DFT results

- Chevrel-phase Mo6PrS8: r2SCAN (remark: 4f moments left out) net moment 0.00 μB/formula unit